Calculated properties

With SevenNet-l3i5 (machine-learned potential), we obtain for BaSrMg4Ti4O14 in Cm, no. 8 a cell volume of 570.6 Å³ and a number of formula units Z of 2.
With SevenNet-0 (machine-learned potential), we obtain for CrTi2NbN4 in P2/m, no. 10 a conventional cell volume (8 atoms) of 78.18 Å³.
Calculations on Ca3HfTi2Ir3Ga3 in Imm2, no. 44 with DFT-HSE06 yield a unit cell volume (Z = 2) of 406.0 Å³.
Calculations on BaIrAs in P213, no. 198 with DFT-r2SCAN yield a unit cell volume of 300.5 Å³ and a number of atoms in the cell of 12.
With SevenNet-l3i5+D3(BJ) (machine-learned potential), we obtain for ordered Sn0.25Ge0.25Si0.5O2 in Imm2, no. 44 a unit-cell volume of 224.7 Å³ and a number of atoms in the cell of 24.
Calculations on Ba2ZrTaO6 in Fm-3m, no. 225 with DFT (LDA) yield a unit cell volume (Z = 4) of 548.3 Å³.
With PET-OMat-S (machine-learned potential), we obtain for ordered PbSe0.6Te0.4 in C2/m, no. 12 a volume of the unit cell of 642.4 Å³ and a number of atoms in the cell of 20.
Calculations on KCdP in P4/nmm with DFT-PBEsol yield a unit cell volume (6 atoms) of 150.2 Å³.